In<sub>3</sub>MgPt<sub>12</sub> (space group P4/mmm, No. 123) by r²SCAN → color coordinate L* 86, CIE 1976 a* coordinate -4, b* 5, chroma C* 6
Nb3Bi (space group Pm-3n) by r²SCAN → color coordinate L* 81, CIE 1976 a* coordinate -2, b* 3, chroma C* 4
NbNi<sub>6</sub>V (space group Pmm2, No. 25) by r²SCAN → color coordinate L* 83, CIE 1976 a* coordinate 0.00, b* -3, chroma C* 3
CS<sub>4</sub>Y<sub>5</sub> (space group I4/mmm, No. 139) by r²SCAN → color coordinate L* 62, CIE 1976 a* coordinate -1, b* 19, chroma C* 19
TiPtCuIn (space group F-43m) by r²SCAN → color coordinate L* 72, CIE 1976 a* coordinate 0.00, b* 3, chroma C* 3
Au<sub>4</sub>PdZn (space group C2/m, No. 12) by r²SCAN → color coordinate L* 82, CIE 1976 a* coordinate 3, b* 8, chroma C* 9
Pd<sub>6</sub>PtSc<sub>2</sub> (space group Fmmm, No. 69) by r²SCAN → color coordinate L* 80, CIE 1976 a* coordinate -2, b* 2, chroma C* 3
La2Ni2InAl (space group Cm) by r²SCAN → color coordinate L* 77, CIE 1976 a* coordinate 1, b* 0.00, chroma C* 1
Ag<sub>2</sub>Ga<sub>4</sub>Mg (space group Imm2, No. 44) by r²SCAN → color coordinate L* 92, CIE 1976 a* coordinate -1, b* 2, chroma C* 2
Hf<sub>2</sub>PdZn<sub>16</sub> (space group R3m, No. 160) by r²SCAN → color coordinate L* 78, CIE 1976 a* coordinate 2, b* 1, chroma C* 2
Ba2SrCaAu (space group P4/mmm) by r²SCAN → color coordinate L* 81, CIE 1976 a* coordinate 5, b* 7, chroma C* 9
RhPt3In2 (space group Pmc21) by r²SCAN → color coordinate L* 82, CIE 1976 a* coordinate 1, b* 5, chroma C* 5
Ag<sub>3</sub>IrSc<sub>4</sub> (space group R-3m, No. 166) by r²SCAN → color coordinate L* 70, CIE 1976 a* coordinate 6, b* 9, chroma C* 10
Ba2Pd5Ag5 (space group Pmmm) by r²SCAN → color coordinate L* 79, CIE 1976 a* coordinate 2, b* 2, chroma C* 3
FePtRh (space group Cmcm, No. 63) by r²SCAN → color coordinate L* 85, CIE 1976 a* coordinate 0.00, b* 0.00, chroma C* 0.00
La2Rh4Sn3Sb (space group P-4m2) by r²SCAN → color coordinate L* 74, CIE 1976 a* coordinate -3, b* 5, chroma C* 6
In<sub>2</sub>PtSc<sub>3</sub> (space group Cmmm, No. 65) by r²SCAN → color coordinate L* 76, CIE 1976 a* coordinate -1, b* 2, chroma C* 2
AgLaNiSi<sub>2</sub> (space group P4/nmm, No. 129) by r²SCAN → color coordinate L* 74, CIE 1976 a* coordinate 4, b* 0.00, chroma C* 4
Ca<sub>2</sub>GeIr<sub>3</sub> (space group R-3m, No. 166) by r²SCAN → color coordinate L* 86, CIE 1976 a* coordinate -2, b* 7, chroma C* 7
Y4RhCu2Zn (space group R-3m) by r²SCAN → color coordinate L* 70, CIE 1976 a* coordinate 0.00, b* 2, chroma C* 2
Ti2P (space group Pnma) by r²SCAN → color coordinate L* 76, CIE 1976 a* coordinate 3, b* 0.00, chroma C* 3
CuSnO(AsO4) (space group C2/c) by r²SCAN → color coordinate L* 41, CIE 1976 a* coordinate -5, b* 1, chroma C* 5
RuTa<sub>5</sub> (space group P4/mmm, No. 123) by r²SCAN → color coordinate L* 80, CIE 1976 a* coordinate 1, b* 4, chroma C* 4
HfRh<sub>2</sub>Y (space group P4/mmm, No. 123) by r²SCAN → color coordinate L* 70, CIE 1976 a* coordinate 8, b* 8, chroma C* 11
Ti5Rh4Ir (space group P4/mmm) by r²SCAN → color coordinate L* 76, CIE 1976 a* coordinate 3, b* -1, chroma C* 3
Ge<sub>2</sub>Ir<sub>2</sub>Tb (space group P4/nmm, No. 129) by r²SCAN → color coordinate L* 76, CIE 1976 a* coordinate 0.00, b* 6, chroma C* 6
CsCl-type LaZn (space group Pm-3m, No. 221) by r²SCAN → color coordinate L* 83, CIE 1976 a* coordinate -5, b* -2, chroma C* 5
Bi<sub>2</sub>Zr (space group I4/mcm, No. 140) by r²SCAN+rVV10 → color coordinate L* 80, CIE 1976 a* coordinate 1, b* 2, chroma C* 2
BaBiSc (space group I4/mmm, No. 139) by r²SCAN+rVV10 → color coordinate L* 68, CIE 1976 a* coordinate -1, b* 1, chroma C* 1
Ag<sub>4</sub>CaSi<sub>2</sub> (space group Cmmm, No. 65) by r²SCAN → color coordinate L* 78, CIE 1976 a* coordinate 1, b* 4, chroma C* 4
Pd12PtIn3 (space group P4/mmm) by r²SCAN → color coordinate L* 82, CIE 1976 a* coordinate 0.00, b* 0.00, chroma C* 1
Pd<sub>3</sub>ZnZr<sub>8</sub> (space group P4/mmm, No. 123) by r²SCAN → color coordinate L* 82, CIE 1976 a* coordinate 2, b* 0.00, chroma C* 2